First-principles data

formula  symmetry  theory  result  measured
Co3 In1 Sn2  #191  r2SCAN + spin-orbit coupling  magnetocrystalline anisotropy constant 0.95 MJ/m³; E$_{MCA}$ 0.20 meV per magnetic atom  -
Te2 V1 Zr6  #189  r2SCAN + spin-orbit coupling  magnetocrystalline anisotropy constant 0.18 MJ/m³; E$_{MCA}$ 0.22 meV per magnetic atom  -
potassium hexafluororhodate(IV)  #164  r2SCAN + spin-orbit coupling  magnetocrystalline anisotropy constant -6.43 MJ/m³; E$_{MCA}$ -5.2 meV per magnetic atom  -
Cd2 F9 Mn1 Tl3  #164  r2SCAN + spin-orbit coupling  magnetocrystalline anisotropy constant 0.0088 MJ/m³; E$_{MCA}$ 0.014 meV per magnetic atom  -
Cu1 Pt6 Rh5  #71  r2SCAN + spin-orbit coupling  magnetocrystalline anisotropy constant 1.39 MJ/m³; E$_{MCA}$ 0.30 meV per magnetic atom; anisotropy field 11 T; hardness parameter κ 4.20; theoretical (BH)_max 20 kJ/m³; total spin magnetisation (μ₀M_spin) 0.32 T  -
F6 Mg2 Mn1  #162  r2SCAN + spin-orbit coupling  magnetocrystalline anisotropy constant -0.15 MJ/m³; E$_{MCA}$ -0.094 meV per magnetic atom  -
HfCrIr2  P4/mmm  r2SCAN + spin-orbit coupling  magnetocrystalline anisotropy constant 4.37 MJ/m³; E$_{MCA}$ 1.7 meV per magnetic atom  -
Fe1 Mg2 Pd9  #123  r2SCAN + spin-orbit coupling  magnetocrystalline anisotropy constant -0.18 MJ/m³; total spin magnetisation (μ₀M_spin) 0.31 T  -
corkite (PbFe$_3$(PO$_4$)(SO$_4$)(OH)$_6$)  -  r2SCAN + spin-orbit coupling  magnetocrystalline anisotropy constant 0.084 MJ/m³; E$_{MCA}$ 0.045 meV per magnetic atom  -
CrGeON  P4/mmm  r2SCAN + spin-orbit coupling  magnetocrystalline anisotropy constant -0.64 MJ/m³  -
Fe1 Ge2 Hf6  #189  r2SCAN + spin-orbit coupling  magnetocrystalline anisotropy constant 1.47 MJ/m³; E$_{MCA}$ 1.6 meV per magnetic atom; total spin magnetisation (μ₀M_spin) 0.16 T  -
Mn1 Te6 Ti2  #12  r2SCAN + spin-orbit coupling  magnetocrystalline anisotropy constant 0.33 MJ/m³; E$_{MCA}$ 0.51 meV per magnetic atom; total spin magnetisation (μ₀M_spin) 0.16 T  -
D019 Co3Pt  P63/mmc  r2SCAN + spin-orbit coupling  magnetocrystalline anisotropy constant -1.86 MJ/m³; E$_{MCA}$ -0.19 meV per magnetic atom; total spin magnetisation (μ₀M_spin) 1.46 T  magnetic anisotropy constant = 2 MJ/m³ (hcp, uniaxial Ku, rounded to one digit), saturation magnetisation = 1.4 T (hexagonal)
Ba1 Cr1 F6 In1  #156  r2SCAN + spin-orbit coupling  magnetocrystalline anisotropy constant 0.056 MJ/m³; E$_{MCA}$ 0.047 meV per magnetic atom; total spin magnetisation (μ₀M_spin) 0.26 T  -
NbCo3  P63/mmc  r2SCAN + spin-orbit coupling  magnetocrystalline anisotropy constant 0.85 MJ/m³; E$_{MCA}$ 0.086 meV per magnetic atom  -
Y2MnFeGe2C  Cm  r2SCAN + spin-orbit coupling  magnetocrystalline anisotropy constant 0.28 MJ/m³; E$_{MCA}$ 0.10 meV per magnetic atom; total spin magnetisation (μ₀M_spin) 0.09 T  -
perovskite manganese metastannate  #62  r2SCAN + spin-orbit coupling  magnetocrystalline anisotropy constant 0.16 MJ/m³; E$_{MCA}$ 0.059 meV per magnetic atom  -
Rh1 S4 V2  #12  r2SCAN + spin-orbit coupling  magnetocrystalline anisotropy constant 0.25 MJ/m³; E$_{MCA}$ 0.089 meV per magnetic atom  -
FeRhGe2  Pmc21  r2SCAN + spin-orbit coupling  magnetocrystalline anisotropy constant 0.74 MJ/m³; E$_{MCA}$ 0.27 meV per magnetic atom  -
Co10 Sc1 Zr1  #47  r2SCAN + spin-orbit coupling  magnetocrystalline anisotropy constant 3.33 MJ/m³; E$_{MCA}$ 0.32 meV per magnetic atom; anisotropy field 7.3 T; hardness parameter κ 1.77; theoretical (BH)_max 264 kJ/m³; total spin magnetisation (μ₀M_spin) 1.15 T  -
Ni14 Pt1 Zn1  #38  r2SCAN + spin-orbit coupling  magnetocrystalline anisotropy constant 0.25 MJ/m³; E$_{MCA}$ 0.020 meV per magnetic atom; anisotropy field 0.93 T; hardness parameter κ 0.83; theoretical (BH)_max 90 kJ/m³; total spin magnetisation (μ₀M_spin) 0.67 T  -
Al1 S7 V1 Y3  #173  r2SCAN + spin-orbit coupling  magnetocrystalline anisotropy constant -0.021 MJ/m³; E$_{MCA}$ -0.033 meV per magnetic atom  -
HfCrMn  Imma  r2SCAN + spin-orbit coupling  magnetocrystalline anisotropy constant 5.01 MJ/m³; E$_{MCA}$ 0.74 meV per magnetic atom  -
Mn1 N4 Sc3  #65  r2SCAN + spin-orbit coupling  magnetocrystalline anisotropy constant 0.20 MJ/m³; E$_{MCA}$ 0.11 meV per magnetic atom  -
CrRh6Ir  P4/mmm  r2SCAN + spin-orbit coupling  magnetocrystalline anisotropy constant 2.11 MJ/m³; E$_{MCA}$ 1.4 meV per magnetic atom  -
Fe1 Nb2 V1  #123  r2SCAN + spin-orbit coupling  magnetocrystalline anisotropy constant -0.29 MJ/m³; E$_{MCA}$ -0.11 meV per magnetic atom  -
As2 Fe12 Ge3  #155  r2SCAN + spin-orbit coupling  magnetocrystalline anisotropy constant -0.81 MJ/m³; E$_{MCA}$ -0.093 meV per magnetic atom; total spin magnetisation (μ₀M_spin) 1.71 T  -
Cs1 Mn1 Te2  #12  r2SCAN + spin-orbit coupling  magnetocrystalline anisotropy constant 0.71 MJ/m³; E$_{MCA}$ 0.61 meV per magnetic atom  -
Mg2Co3Ge  P63/mmc  r2SCAN + spin-orbit coupling  magnetocrystalline anisotropy constant 1.67 MJ/m³; E$_{MCA}$ 0.29 meV per magnetic atom  -
antiperovskite Mn3ZnN  Pm-3m  r2SCAN + spin-orbit coupling  magnetocrystalline anisotropy constant -1.07 MJ/m³; E$_{MCA}$ -0.14 meV per magnetic atom  -
Co4 Cr1 Mn1  #12  r2SCAN + spin-orbit coupling  magnetocrystalline anisotropy constant 1.00 MJ/m³; E$_{MCA}$ 0.073 meV per magnetic atom; anisotropy field 2.3 T; hardness parameter κ 1.03; theoretical (BH)_max 237 kJ/m³; total spin magnetisation (μ₀M_spin) 1.09 T  -
Fe1 Pd3  #59  r2SCAN + spin-orbit coupling  magnetocrystalline anisotropy constant 0.58 MJ/m³; E$_{MCA}$ 0.21 meV per magnetic atom; anisotropy field 1.7 T; hardness parameter κ 1.00; theoretical (BH)_max 146 kJ/m³; total spin magnetisation (μ₀M_spin) 0.86 T  Fe1 Pd3 (Cu3Au type, Pm-3m): saturation moment per atom = 1 μB (approximate value)